{"formula": "Au1 Ti2 Zn2", "sg": "P4/mbm", "xc": "r2SCAN", "electric field gradient Vzz at Ti [×10²¹ V/m²]": -3.84, "ηQ(Ti)": 0.57, "unsigned quadrupole coupling constant (QCC) of Ti [MHz]": 23.0, "highest-frequency Ti NQR line [MHz]": 4.75, "electric field gradient Vzz at Zn [×10²¹ V/m²]": 0.66, "ηQ(Zn)": 0.71}
{"formula": "Ba2 Nb1 O6 Sr1", "sg": "P2₁/c", "xc": "r2SCAN", "electric field gradient Vzz at Ba [×10²¹ V/m²]": -6.00, "ηQ(Ba)": 0.23, "unsigned quadrupole coupling constant (QCC) of Ba [MHz]": 34.2, "highest-frequency Ba NQR line [MHz]": 17.3, "electric field gradient Vzz at Sr [×10²¹ V/m²]": 2.42, "ηQ(Sr)": 0.69}
{"formula": "tavorite-type Li₂FeV(PO₄)₂F₂", "xc": "r²SCAN+U", "electric field gradient Vzz at Li [×10²¹ V/m²]": 0.113, "ηQ(Li)": 0.47, "unsigned quadrupole coupling constant (QCC) of Li [MHz]": 0.110, "highest-frequency Li NQR line [MHz]": 0.057, "electric field gradient Vzz at Fe [×10²¹ V/m²]": 5.76, "ηQ(Fe)": 0.39}
{"formula": "As2 Ni1 Sc1", "sg": "I4/mmm", "xc": "r2SCAN", "electric field gradient Vzz at Sc [×10²¹ V/m²]": 0.24, "ηQ(Sc)": 0.00, "unsigned quadrupole coupling constant (QCC) of Sc [MHz]": 1.26, "highest-frequency Sc NQR line [MHz]": 0.271, "electric field gradient Vzz at Ni [×10²¹ V/m²]": -0.15, "ηQ(Ni)": 0.00}
{"formula": "Y6Zn5Si", "sg": "Cmmm", "xc": "r2SCAN", "electric field gradient Vzz at Si [×10²¹ V/m²]": 0.60, "ηQ(Si)": 0.31}
{"formula": "alpha-LiAlH4", "sg": "P21/c", "xc": "r2SCAN", "electric field gradient Vzz at Li [×10²¹ V/m²]": 0.043, "ηQ(Li)": 0.51, "unsigned quadrupole coupling constant (QCC) of Li [MHz]": 0.041, "highest-frequency Li NQR line [MHz]": 0.021, "electric field gradient Vzz at Al [×10²¹ V/m²]": 0.99, "ηQ(Al)": 0.33}
{"formula": "Ce1 H4 Pu1", "sg": "P4/mmm", "xc": "r2SCAN", "electric field gradient Vzz at H [×10²¹ V/m²]": 0.07, "unsigned quadrupole coupling constant (QCC) of H [MHz]": 0.0048, "highest-frequency H NQR line [MHz]": 0.0044}
{"formula": "Tb5 Tl3", "sg": "P6₃/mcm", "xc": "r2SCAN", "electric field gradient Vzz at Tl [×10²¹ V/m²]": 38.8, "ηQ(Tl)": 0.04}
{"formula": "Ba1 F8 La2", "sg": "C2/m", "xc": "r2SCAN", "electric field gradient Vzz at Ba [×10²¹ V/m²]": -13.8, "ηQ(Ba)": 0.57, "unsigned quadrupole coupling constant (QCC) of Ba [MHz]": 78.6, "highest-frequency Ba NQR line [MHz]": 41.4, "electric field gradient Vzz at La [×10²¹ V/m²]": 6.02, "ηQ(La)": 0.39}
{"formula": "Al1 Si3 W2", "sg": "P4mm", "xc": "r2SCAN", "electric field gradient Vzz at Al [×10²¹ V/m²]": -1.75, "ηQ(Al)": 0.00, "unsigned quadrupole coupling constant (QCC) of Al [MHz]": 6.21, "highest-frequency Al NQR line [MHz]": 1.86}
{"formula": "Ca2 Cu3 Ge4 Ni1", "sg": "P-4m2", "xc": "r2SCAN", "electric field gradient Vzz at Ca [×10²¹ V/m²]": 0.76, "ηQ(Ca)": 0.35, "unsigned quadrupole coupling constant (QCC) of Ca [MHz]": 0.754, "highest-frequency Ca NQR line [MHz]": 0.159, "electric field gradient Vzz at Ni [×10²¹ V/m²]": 0.21, "ηQ(Ni)": 0.00}
{"formula": "Sr2FeTiO6", "sg": "P4/mmm", "xc": "r²SCAN+U", "electric field gradient Vzz at Sr [×10²¹ V/m²]": -0.12, "ηQ(Sr)": 0.00, "unsigned quadrupole coupling constant (QCC) of Sr [MHz]": 0.900, "highest-frequency Sr NQR line [MHz]": 0.150, "electric field gradient Vzz at Fe [×10²¹ V/m²]": -3.01, "ηQ(Fe)": 0.00}
{"formula": "Ca1 Np1 O6 V1", "sg": "P2₁/c", "xc": "r²SCAN+U", "electric field gradient Vzz at Ca [×10²¹ V/m²]": -2.20, "ηQ(Ca)": 0.88, "unsigned quadrupole coupling constant (QCC) of Ca [MHz]": 2.17, "highest-frequency Ca NQR line [MHz]": 0.425, "electric field gradient Vzz at V [×10²¹ V/m²]": -7.30, "ηQ(V)": 0.52}
{"formula": "TiMoP2", "sg": "P-3m1", "xc": "r2SCAN", "electric field gradient Vzz at Ti [×10²¹ V/m²]": -1.16, "ηQ(Ti)": 0.00, "unsigned quadrupole coupling constant (QCC) of Ti [MHz]": 6.93, "highest-frequency Ti NQR line [MHz]": 1.48, "electric field gradient Vzz at Mo [×10²¹ V/m²]": -6.31, "ηQ(Mo)": 0.00}
{"formula": "BaTm2ZnO5", "sg": "Pnma", "xc": "r2SCAN", "electric field gradient Vzz at Ba [×10²¹ V/m²]": 11.2, "ηQ(Ba)": 0.22, "unsigned quadrupole coupling constant (QCC) of Ba [MHz]": 64.2, "highest-frequency Ba NQR line [MHz]": 32.3, "electric field gradient Vzz at Zn [×10²¹ V/m²]": 4.99, "ηQ(Zn)": 0.10}
{"formula": "BaZn5", "sg": "P6/mmm", "xc": "r2SCAN", "electric field gradient Vzz at Ba [×10²¹ V/m²]": 2.84, "ηQ(Ba)": 0.00, "unsigned quadrupole coupling constant (QCC) of Ba [MHz]": 16.2, "highest-frequency Ba NQR line [MHz]": 8.11}